Within DFT (r2SCAN), TiTaW2 (F-43m) is found to have an incompressibility of 232 GPa.